Calculations on Sr3ScRu2O9 [P21/c] with r2SCAN yield an energy above the convex hull of 0.0 meV atom⁻¹, an atomization energy per atom of 5.71 eV atom⁻¹, a N(E_F) of 0.17 per eV per atom, a bare Sommerfeld coefficient of 6.0 mJ/(mol K²) and a crystallographic density D_x of 5.80 g/cm³.
With r2SCAN, we obtain for intermetallic CoPd₁₂Au₃ [#123] an energy above the convex hull of 9 meV atom⁻¹, an atomization energy per atom of 4.06 eV atom⁻¹, a N(E_F) of 0.96 per eV per atom, a bare Sommerfeld coefficient of 36.2 mJ/(mol K²), a crystallographic density D_x of 13.12 g/cm³ and an energy of formation including the spin-orbit interaction of -0.049 eV atom⁻¹.
With r²SCAN+rVV10, we obtain for intermetallic Ag₂InBi₂ [#11] an energy above the convex hull of 105 meV atom⁻¹, an atomization energy per atom of 2.75 eV atom⁻¹, a N(E_F) of 0.33 per eV per atom, a bare Sommerfeld coefficient of 3.90 mJ/(mol K²), a crystallographic density D_x of 9.97 g/cm³ and an energy of formation including the spin-orbit interaction of 0.076 eV atom⁻¹.
With r2SCAN, we obtain for intermetallic Mn₃FeNi₁₂ [#123] an energy above the convex hull of 0.0 meV atom⁻¹, an atomization energy per atom of 4.58 eV atom⁻¹, a N(E_F) of 0.40 per eV per atom, a bare Sommerfeld coefficient of 15.0 mJ/(mol K²) and a crystallographic density D_x of 8.66 g/cm³.
With r²SCAN+rVV10, we obtain for La₄GaSe₂S [#10] an energy above the convex hull of 44 meV atom⁻¹, an atomization energy per atom of 5.46 eV atom⁻¹, a N(E_F) of 0.50 per eV per atom, a bare Sommerfeld coefficient of 9.44 mJ/(mol K²) and a crystallographic density D_x of 5.98 g/cm³.
Calculations on lanthanum cobalt telluride (La₄CoTe₂) [#139] with r²SCAN+rVV10 yield an energy above the convex hull of 86 meV atom⁻¹, an atomization energy per atom of 4.84 eV atom⁻¹, a N(E_F) of 0.71 per eV per atom, a bare Sommerfeld coefficient of 11.69 mJ/(mol K²), a crystallographic density D_x of 6.82 g/cm³ and an energy of formation including the spin-orbit interaction of -0.988 eV atom⁻¹.
With r2SCAN, we obtain for intermetallic Sr₂Ag₆Zn [#164] an energy above the convex hull of 58 meV atom⁻¹, an atomization energy per atom of 2.65 eV atom⁻¹, a N(E_F) of 0.32 per eV per atom, a bare Sommerfeld coefficient of 6.84 mJ/(mol K²) and a crystallographic density D_x of 7.42 g/cm³.
With r2SCAN, we obtain for intermetallic Sr₆PdAg₂ [#14] an energy above the convex hull of 25 meV atom⁻¹, an atomization energy per atom of 2.56 eV atom⁻¹, a N(E_F) of 0.66 per eV per atom, a bare Sommerfeld coefficient of 13.95 mJ/(mol K²) and a crystallographic density D_x of 3.99 g/cm³.